{"compound": "CoFe₂Ga₂RhTi₂", "space_group": "P4̄m2", "method": "r2SCAN", "bulk modulus B [GPa]": 190}
{"compound": "RuY₂", "space_group": "I4/mcm", "system": "j: 0.0, double counting: fixed, bands: r2scan, kelvin: 600", "method": "r2SCAN+DMFT at 600 K with J = 0 eV and a fixed double counting, paramagnetic", "band gap of the paramagnetic state from DMFT [eV]": 0.0, "mass renormalisation factor within DMFT": 1.02, "maximum DMFT instantaneous local moment √⟨m_z²⟩ [μB]": 1.337}
{"compound": "AgAl3As2Te2", "space_group": "P-4m2", "system": "at 600 K", "method": "r2SCAN+rVV10", "median group velocity of heat-carrying phonons along the direction of lowest thermal conductivity [km s⁻¹]": 1.7, "median phonon scattering time for heat-carrying modes in the direction of poorest heat conduction [ps]": 20}
{"compound": "HfSnTi", "space_group": "I4mm", "method": "OFR2", "ΔH_f [eV per atom]": -0.32}